Q: What does r2SCAN+rVV10 with HSE06 band edges give for cubic RbF (100)/hexagonal InN (10-10)?
A: The valence offset (film less substrate) is -3.81 eV and the conduction offset (film less substrate) is 3.25 eV.

Q: What does DFT (PBEsol) give for inverse spinel Mg2TiO4 [Imma] (-3% biaxial strain in the (010) plane)?
A: The lattice constant a is 5.752 Å, the lattice constant b is 6.080 Å, the lattice constant c is 8.219 Å, the density is 3.709 g/cm³, the mean distance to the nearest neighbour is 1.940 Å and the shortest distance from Mg to its first shell of neighbours is 1.941 Å.
Measurements on unstrained Mg2TiO4 (spinel, Fd-3m) find a density of 3.53 g/cm³ (X-ray density).

Q: What does mBEEF give for BaGaPO [P3m1]?
A: The formation energy is -1.73 eV/atom.

Task: estimate the HSE06 hybrid DFT result for CH5N5O6PbS [P-1].
Answer: calculated band gap 3.95 eV

Q: What does r2SCAN meta-GGA give for CaNi4Ga [Cmmm]?
A: The shear modulus is 66.2 GPa, the Young's modulus is 171 GPa, the Poisson ratio is 0.29, the density is 6.87 g/cm³, the hydrostatic bulk modulus is 134 GPa and the universal anisotropy index is 0.24.

Task: estimate the DFT (PBEsol) result for KAgF6 [R-3m].
Answer: lowest optical phonon at the zone centre (negative if imaginary) -46.97 cm⁻¹, mean electronic relative permittivity 2.926 and long-wavelength refractive index (mean over directions) 1.710

Task: estimate the r2SCAN with HSE06 band edges result for interstitial H in chalcopyrite CuAlSe2 [I-42d] (in the growth that favours it most).
Answer: formation energy with Fermi level at valence band top (charge +1) 1.07 eV and formation energy with Fermi level at valence band top (charge -1) 2.94 eV

Task: estimate the r2SCAN+rVV10 result for rhombohedral Bi₄Se₃ (0001) on top of monoclinic LaTaO₄ (001).
Answer: shortest distance across 2.97 Å and interface dipole 0.41 eV

Q: What does r2SCAN meta-GGA give for orthorhombic Al₃MnSc₄ [Pmmm, No. 47]?
A: The states at the Fermi level per eV per atom of its element (Sc 3d) is 0.65, the states at the Fermi level per eV per atom of its element (Mn 3d) is 1.01 and the states at the Fermi level per eV per atom of its element (Al 3p) is 0.19.

Q: What does r2SCAN meta-GGA give for LiNbO3-type zinc metastannate [R3c, No. 161]?
A: The volume is 11.2 Å³/atom.

Q: What does r2SCAN meta-GGA give for tetragonal ZnKRb₂F₆ [I4/m, No. 87]?
A: The resistivity times mean free path along worst axis is 54.2 ×10⁻¹⁶ Ω m² and the spin polarisation of current is -100 %.

Task: estimate the r2SCAN + spin-orbit coupling result for conduction electrons in monoclinic NaAuS₂O₈ [P2₁/c, No. 14] (remark: The electrons are so heavy that they may hop rather than move in bands, which the calculation assumes).
Answer: Seebeck coefficient at 600 K (doping 1e+18 per cm³) -822 μV/K, Seebeck coefficient at 600 K (doping 1e+19 per cm³) -623 μV/K, Seebeck coefficient at 600 K (doping 1e+20 per cm³) -424 μV/K and Seebeck coefficient at 600 K (doping 1e+21 per cm³) -220 μV/K

Q: What does PET-OMat-S (machine-learned potential) give for Mg2CuInS4 [I-42m]?
A: The formation energy is -0.95 eV/atom.

Task: estimate the r2SCAN+rVV10 result for cubic Al (100) on top of orthorhombic Sr₂Sn (001) (remark: this method failed a lab check: work of separation).
Answer: work of separation 1.23 J/m²

Task: estimate the BLYP result for cubic SnPdBa [P2₁3, No. 198].
Answer: density of states within about 0.4 eV of the Fermi level 0.377 states/eV per atom

Q: What does r2SCAN meta-GGA give for orthorhombic Ga₃PdY₄ [Pmm2, No. 25]?
A: The magnetic moment is 0.04 μB/atom.

Task: estimate the r2SCAN+rVV10 result for monoclinic SnY₆Sb₅ [C2/m, No. 12].
Answer: nearest neighbours (Y–Sb) 3.09 Å and nearest neighbours (Y–Sn) 3.09 Å

Q: What does r2SCAN meta-GGA give for hexagonal IrTiGe [P-6m2, No. 187]?
A: The formation energy is -0.75 eV/atom.

Task: estimate the r2SCAN+rVV10 result for tetragonal K₂PtBr₄ (potassium tetrabromoplatinate(II)) [P4/mmm, No. 123].
Answer: rms displacement along one axis at 298 K (K) 0.169 Å, rms displacement along one axis at 298 K (Pt) 0.137 Å and rms displacement along one axis at 298 K (Br) 0.157 Å

Q: What does r2SCAN meta-GGA give for V₂CP MAX phase [P6₃/mmc, No. 194]?
A: The mean phonon frequency (V) is 272 cm-1, the mean phonon frequency (C) is 600 cm-1 and the mean phonon frequency (P) is 338 cm-1.

Q: What does HSE06 hybrid DFT give for Sb 3d5/2 core electrons in rhombohedral BiSb₃Te₆ [R-3m, No. 166]?
A: The binding energy from the valence band top is 526.12 eV.

Q: What does r2SCAN meta-GGA give for trigonal TiTaN₂ [P321, No. 150] (on the lattice of TaMoN2)?
A: The density of states within about 0.4 eV of the Fermi level is 0.383 states/eV per atom.

Task: estimate the r2SCAN+rVV10 result for triclinic VAgP₂Se₆ [P1, No. 1].
Answer: bulk modulus 31 GPa

Task: estimate the MS-PBEl result for tetragonal NbTa₂ZrN₄ [P4mm, No. 99].
Answer: density of states within about 0.4 eV of the Fermi level 0.380 states/eV per atom

Task: estimate the r2SCAN+rVV10 with HSE06 band edges result for cubic TmIn₃ (100) on top of tetragonal AlInAs₂ (100) [zincblende (110)] (remark: this method failed a lab check: a barrier's change between two metals on one substrate; 4f levels left out).
Answer: electron barrier 0.54 eV and hole barrier 0.85 eV

Task: estimate the r2SCAN meta-GGA result for the (20-1) monoclinic BiLi₇S₂ surface [C2/m, No. 12].
Answer: surface energy 0.47 J/m2

Task: estimate the r2SCAN meta-GGA result for hexagonal PtZr₆Sb₂ [P-62m, No. 189] (+1.2% biaxial strain in the (11-20) plane).
Answer: lattice constant a 7.901 Å, lattice constant c 3.759 Å, density 8.145 g/cm³, mean distance to the nearest neighbour 2.880 Å, shortest distance from Sb to its first shell of neighbours 2.987 Å and longest distance from Sb to its first shell of neighbours 3.055 Å

Task: estimate the r2SCAN+D3(BJ)-ATM result for Sr6S5Se [C2/m].
Answer: volume 27.7 Å³/atom

Task: estimate the r2SCAN meta-GGA result for Au6In2Si [R-3m].
Answer: formation energy -0.09 eV/atom

Task: estimate the r2SCAN meta-GGA result for hexagonal Ga₂Co₃Sc [P6/mmm, No. 191].
Answer: electrons per atom (filled shells, Sc 3d) 1.8, band centre from the Fermi level (filled shells, Sc 3d) -2.15 eV, electrons per atom (filled shells, Co 3d) 7.8, band centre from the Fermi level (filled shells, Co 3d) -2.42 eV, electrons per atom (filled shells, Ga 4s) 1.2 and band centre from the Fermi level (filled shells, Ga 4s) -7.34 eV

Task: estimate the r2SCAN meta-GGA result for Ru5Si3 [Pbam].
Answer: plasma energy (a) 2.5 eV, plasma energy (b) 2.4 eV and plasma energy (c) 4.0 eV

Q: What does r2SCAN+rVV10 give for cubic AlAs (100) on top of cubic ZnSe (100), fit 2?
A: The work of separation is 2.72 J/m², the shortest distance across is 2.39 Å and the interface dipole is -0.455 eV.